Calculated properties

## CaPt on amorphous ZrO2
r2SCAN with HSE06 band edges results
remark: a learned potential made the glass; doubtful
hole barrier: 4.28 eV